{"formula": "Rb2PbSn", "sg": "C2/c", "xc": "r2SCAN+rVV10", "unit-cell volume [Å³]": 1388, "number of atoms in the cell": 32, "volume per atom [Å³]": 43.38}
{"formula": "wolframite-type MgMoO4", "sg": "No. 13", "xc": "PET-MAD-S 1.6 (machine-learned potential)", "unit-cell volume (Z = 2) [Å³]": 130.6, "volume per atom [Å³]": 10.88}
{"formula": "tetragonal F5K2Mo", "sg": "No. 123", "xc": "r2SCAN", "remark": "not the ground state; doubtful: two programs disagree under PBEsol", "volume of the conventional unit cell (Z = 1) [Å³]": 150.3, "volume per atom [Å³]": 18.78}
{"formula": "tetragonal O4Ru", "sg": "No. 121", "xc": "HSE06+D3", "unit cell volume (Z = 2) [Å³]": 167.2}
{"formula": "monoclinic PbSe4Sn2Zn", "sg": "No. 8", "xc": "MACE-MPA-0 (machine-learned potential)", "volume of the unit cell [Å³]": 463.1, "number of atoms in the cell": 16, "volume per atom [Å³]": 28.95}
{"formula": "tetragonal Ba2F11Ga2K", "sg": "No. 139", "xc": "r2SCAN", "unit cell volume [Å³]": 521.6, "number of atoms in the cell": 32}
{"formula": "orthorhombic EuLiPSe4", "sg": "No. 40", "xc": "PBEsol", "cell volume V (28 atoms) [Å³]": 676.2}
{"formula": "tetragonal BaO9Sr2Ta3", "sg": "No. 123", "xc": "MACE-MPA-0 (machine-learned potential)", "conventional cell volume [Å³]": 204.4, "number of atoms in the cell": 15}
{"formula": "HfZrWC", "sg": "P-6m2", "xc": "r2SCAN", "unit cell volume (Z = 2) [Å³]": 130.9}
{"formula": "tetragonal AlCu2InSe4", "sg": "No. 82", "xc": "r2SCAN", "volume of the conventional unit cell [Å³]": 368.8, "number of formula units Z": 2}
{"formula": "cubic At6Cs2Po", "sg": "No. 225", "xc": "PBEsol", "volume of the unit cell (36 atoms) [Å³]": 1711}
{"formula": "monoclinic Br3KSe", "sg": "No. 11", "xc": "r2SCAN+rVV10", "unit cell volume [Å³]": 316.8, "number of formula units Z": 2}
{"formula": "Ti2N2IF", "sg": "C2/c", "xc": "r2SCAN+rVV10", "cell volume V (Z = 4) [Å³]": 430.8, "volume per atom [Å³]": 17.95}
{"formula": "tetragonal Fe2Pd3Zn", "sg": "No. 123", "xc": "LDA", "cell volume V [Å³]": 77.80, "number of formula units Z": 1, "volume per atom [Å³]": 12.97}
{"formula": "Zn3Se2Te", "sg": "I-4m2", "xc": "PBEsol", "cell volume [Å³]": 290.3, "number of formula units Z": 2}
{"formula": "cubic AgBiBr6Fr2", "sg": "No. 225", "xc": "PBEsol", "volume of the conventional unit cell (Z = 4) [Å³]": 1410, "volume per atom [Å³]": 35.25}
{"formula": "rhombohedral CdGeHfMgO6", "sg": "No. 146", "xc": "PBEsol", "cell volume V (hexagonal axes) [Å³]": 330.5, "number of formula units Z": 3}
{"formula": "monoclinic HfNiSi4Ti2", "sg": "No. 6", "xc": "HSE06", "unit-cell volume [Å³]": 121.4, "number of formula units Z": 1}
{"formula": "orthorhombic BaSi2", "sg": "No. 65", "xc": "PET-OMAD-S (machine-learned potential)", "cell volume V [Å³]": 146.4, "number of formula units Z": 2}
{"formula": "tetragonal Al2Ga", "sg": "No. 139", "xc": "PBE", "unit cell volume (Z = 2) [Å³]": 103.0, "volume per atom [Å³]": 17.16}
{"formula": "orthorhombic HfN3NbZr", "sg": "No. 44", "xc": "r2SCAN", "cell volume V (Z = 2) [Å³]": 137.8}
{"formula": "hexagonal Al3C3Sc", "sg": "No. 194", "xc": "HSE06", "unit cell volume (Z = 2) [Å³]": 161.3, "volume per atom [Å³]": 11.52}
{"formula": "Nb2TaIrO8", "sg": "Imm2", "xc": "MS1", "unit cell volume (Z = 2) [Å³]": 278.2}
{"formula": "Nb2AsP", "sg": "Pc", "xc": "PBEsol", "unit cell volume [Å³]": 261.3, "number of atoms in the cell": 16}
{"formula": "Ti3Si", "sg": "Cmcm", "xc": "PBEsol", "unit cell volume (16 atoms) [Å³]": 252.6}
{"formula": "hexagonal B12Mg2NaNb3Tb2", "sg": "No. 187", "xc": "r2SCAN+rVV10", "volume of the unit cell (Z = 1) [Å³]": 230.4}
{"formula": "MgSnPAs", "sg": "I212121", "xc": "LDA", "conventional cell volume (Z = 4) [Å³]": 407.2}
{"formula": "SeZn", "xc": "PBEsol", "conventional cell volume [Å³]": 178.6, "number of formula units Z": 4, "volume per atom [Å³]": 22.32}
{"formula": "tetragonal Ca2Cl2FeO2", "sg": "No. 139", "xc": "MACE-MPA-0 (machine-learned potential)", "cell volume V (Z = 2) [Å³]": 235.8}
{"formula": "orthorhombic B4NbTi2", "sg": "No. 71", "xc": "LDA", "volume of the unit cell [Å³]": 133.5, "number of atoms in the cell": 14}
{"formula": "orthorhombic Co2FeNi4Pt", "sg": "No. 47", "xc": "PBEsol", "unit cell volume (8 atoms) [Å³]": 89.21}
{"formula": "trigonal AlGaSb2", "sg": "No. 156", "xc": "PW91", "unit cell volume [Å³]": 121.4, "number of formula units Z": 1}